Calculated properties

| Crystal | Space group | Functional | Remark | Result |
|---|---|---|---|---|
| Ag$_9$In$_4$ with 3/16 of the In sublattice occupied by Bi | - | r2SCAN | it fails the test of stability | excess volume relative to the pure elements -6.07 %; enthalpy of formation -0.0187 eV/atom; ΔE vs. competing phases 0.027 eV/atom |
| Ba5(BO3)3F | Pnma | r2SCAN | - | isochoric heat capacity C$_V$ at T = 50 K 95 J/(mol K); isochoric heat capacity C$_V$ at T = 100 K 198 J/(mol K); isochoric heat capacity C$_V$ at T = 200 K 284 J/(mol K); isochoric heat capacity C$_V$ at T = 298 K 329 J/(mol K); isochoric heat capacity C$_V$ at T = 600 K 400 J/(mol K); isochoric heat capacity C$_V$ at T = 1000 K 428 J/(mol K) |